Computed values

- Co4YLa [Pmmm, no. 47]: r2SCAN meta-GGA ΔE_hull 71 meV/atom, cohesive energy Ec 4.53 eV per atom, D(EF) 0.28 per eV per atom, unrenormalised electronic heat capacity coefficient 3.90 mJ/(mol K²), mass density 6.87 g/cm3
- FeCr3B2 [Fmm2, no. 42]: r2SCAN meta-GGA ΔE_hull 98 meV/atom, cohesive energy Ec 4.77 eV per atom, D(EF) 0.59 per eV per atom, unrenormalised electronic heat capacity coefficient 8.40 mJ/(mol K²), mass density 7.04 g/cm3
- BaLa2Mg2In2 [R-3m]: r2SCAN meta-GGA ΔE_hull 78 meV/atom, cohesive energy Ec 2.98 eV per atom, D(EF) 0.40 per eV per atom, unrenormalised electronic heat capacity coefficient 6.51 mJ/(mol K²), mass density 4.98 g/cm3
- Zn7Cu2Sc3 [R-3m, no. 166]: r2SCAN meta-GGA ΔE_hull 24 meV/atom, cohesive energy Ec 2.84 eV per atom, D(EF) 0.60 per eV per atom, unrenormalised electronic heat capacity coefficient 16.9 mJ/(mol K²), mass density 6.37 g/cm3
- YBa5S6 [C2/m, no. 12]: r²SCAN+rVV10 ΔE_hull 27 meV/atom, cohesive energy Ec 5.23 eV per atom, D(EF) 0.22 per eV per atom, unrenormalised electronic heat capacity coefficient 6.1 mJ/(mol K²), mass density 4.46 g/cm3
- Pd2ZrSr [P4/mmm, no. 123]: r2SCAN meta-GGA ΔE_hull 40 meV/atom, cohesive energy Ec 4.54 eV per atom, D(EF) 0.59 per eV per atom, unrenormalised electronic heat capacity coefficient 5.52 mJ/(mol K²), mass density 7.36 g/cm3
- ScGa2 [Cmmm]: r2SCAN meta-GGA ΔE_hull 50 meV/atom, cohesive energy Ec 3.81 eV per atom, D(EF) 0.40 per eV per atom, unrenormalised electronic heat capacity coefficient 2.79 mJ/(mol K²), mass density 5.78 g/cm3
- Ir2YB2 [Fddd, no. 70]: r2SCAN meta-GGA ΔE_hull 0.0 meV/atom, cohesive energy Ec 6.99 eV per atom, D(EF) 0.42 per eV per atom, unrenormalised electronic heat capacity coefficient 5.00 mJ/(mol K²), mass density 11.29 g/cm3, formation energy with SOC -0.830 eV per atom